Within DFT-r2SCAN, In$_{2}$AlAsSb$_{2}$ (space group P3m1) (+1% isotropic strain within the (0001) plane) is found to have a lowest ω$_{opt}$(Γ) (< 0 if imaginary) of 37.71 cm^-1.
Within DFT (LDA), SiC (silicon carbide) (space group P6$_{3}$/mmc) is found to have an average DOS within approximately ±0.2 eV of the Fermi level of 0.118 states/eV per atom and a relative energy vs. the sphalerite-type polymorph of 730.9 meV/atom.
Within DFT-r2SCAN, Y2Re2Al (space group Cmce) is found to have a crystallographic density D$_{x}$ of 8.95 g/cc, an E$_{coh}$ of 5.53 eV per atom and a density of states at the Fermi level of 0.465 per eV per atom.
AlBP2 (space group P3m1) (-1.5% uniaxial strain along [1-100]) was studied in DFT-r2SCAN, where its average volume per atom equals 15.8 Å3/atom.
PbMg(CO$_{3}$)$_{2}$ (space group R-3) was studied in DFT-r2SCAN, where its crystallographic density D$_{x}$ equals 5.02 g/cc, its energy relative to the most stable decomposition products equals -2 meV/atom and its E$_{coh}$ equals 5.53 eV per atom.
Ba2Au (space group Pnma) was studied in DFT-r2SCAN, where its average volume per atom equals 40.0 Å3/atom.
Within r2SCANh, Li$_{2}$SiF$_{6}$ (lithium fluorosilicate) (space group P312) is found to have a magnetization M of 0.00 μB per atom.
Mg9Se8I2 (space group P-3m1) was studied in r2SCAN+rVV10, where its energy relative to the most stable decomposition products equals 17 meV/atom and its E$_{coh}$ equals 3.57 eV per atom.
Within DFT-PBE, the Ni$_{3}$As (111) surface (space group Pm-3m) (non-spin-polarized) is found to have a surface formation energy of 1.14 J/m².
Within DFT-r2SCAN, BaAlF$_{5}$ (barium pentafluoroaluminate) (space group P2$_{1}$/m) is found to have a shear modulus of 23 GPa and a tensile modulus of 60 GPa.
Within PET-MAD-S 1.6 (machine-learned potential), Ti$_{2}$VCN$_{2}$ (space group P3m1) is found to have a lowest ω$_{opt}$(Γ) (< 0 if imaginary) of 157.2 cm^-1.
Rb$_{2}$FeO$_{3}$ (space group Fmmm) was studied in r2SCAN+U, where its enthalpy of formation equals -1.50 eV per atom.
Within DFT-r2SCAN, LiBiF6 (space group R-3) is found to have an ε$_{s}$ of 5.8.
Within DFT-r2SCAN, PbPtCl$_{6}$ (lead hexachloroplatinate) (space group F-43m) is found to have an enthalpy of formation of -0.87 eV per atom.
Within DFT-PBEsol, GaAs (gallium(III) arsenide) (-2% isotropic strain within the (001) plane) is found to have a calculated min. direct gap of 0.492 eV. When unstrained GaAs (cubic, F-43m) is measured, the band gap is 1.4 eV (298 K).
Within DFT-r2SCAN, K$_{3}$Hg$_{11}$ (space group Immm) is found to have a crystallographic density D$_{x}$ of 9.36 g/cc, an energy relative to the most stable decomposition products of 9 meV/atom, an E$_{coh}$ of 0.78 eV per atom and a density of states at the Fermi level of 0.32 per eV per atom. When it is measured, the density is 10.13 g/cm³ (α-La3Al11 type, X-ray density from lattice parameters).